Computed values

ordered TiP0.25Sb0.625As0.125 (Fmm2, #42) / SevenNet-0 (machine-learned potential) (remark: doubtful: it relaxed to a cell whose proportions differ from the given one's by over 8%) / formation energy: -0.71 eV per atom
Ga4PdRh2Y (R-3m, #166) / r²SCAN / formation energy: -0.71 eV per atom
ZnCdTlCl5 (C2/c, #15) / r²SCAN+rVV10 / formation energy: -1.37 eV per atom
Al2Ga4As5Sb (P3m1, #156) / HSE / formation energy: -0.43 eV per atom
CoF3 (Pnma) / r²SCAN+U / formation energy: -2.13 eV per atom; vs experimental value: CoF3 (R-3c): formation enthalpy -790.78 kJ/mol
ordered Sr0.5Ca0.5CO3 (Pmc21, #26) / r²SCAN / formation energy: -2.44 eV per atom
K2MgBeAs2 (Ibam) / r²SCAN / formation energy: -0.63 eV per atom
CaLaAsSe (R3m) / r²SCAN+rVV10 / formation energy: -2.02 eV per atom
SnTiO4 (I-4m2, #119) / RPA@r²SCAN / formation energy: -2.47 eV per atom
BaRuB2O6 (R-3, #148) / r²SCAN / formation energy: -2.32 eV per atom
Cd2HgTe3 (Imm2, #44) / HSEsol / formation energy: -0.45 eV per atom
CoIrBe2 (Fm-3m) / r²SCAN / formation energy: -0.42 eV per atom
InB3P4 (Cm, #8) / MS1 / formation energy: 0.03 eV per atom
PbSi3Ge8 (P1, #1) / HSE / formation energy: 0.09 eV per atom
La2Te (I4/mmm, #139) / r²SCAN+rVV10 / formation energy: -1.24 eV per atom
GeBiTe3 (R-3, #148) / rMS-RPBEl (remark: doubtful: it includes the strain energy of another functional's geometry) / formation energy: -0.14 eV per atom
PtBa4 (P2/m, #10) / rev-vdW-DF2 / formation energy: -0.44 eV per atom
ordered TiW0.5Mo0.5Co4 (P3m1, #156) / SevenNet-l3i5 (machine-learned potential) / formation energy: -0.23 eV per atom
Sn2Ba (Fd-3m, #227) / LAK / formation energy: -0.41 eV per atom
ordered Cd0.8Zn0.2S0.2Te0.8 (R3m, #160) / r²SCAN+SOC (remark: doubtful: it includes the strain energy of another functional's geometry) / formation energy: -0.58 eV per atom
ordered MgHf0.5Zr0.5N2 (P2/m, #10) / PET-MAD-S 1.6 (machine-learned potential) / formation energy: -1.68 eV per atom
PdRhY2 (Fm-3m, #225) / r²SCAN / formation energy: -0.88 eV per atom
TcHg2F6 (P-1, #2) / r²SCAN / formation energy: -1.99 eV per atom
Mg2SiSe4 (Fd-3m, #227) / DFT-LDA / formation energy: -0.82 eV per atom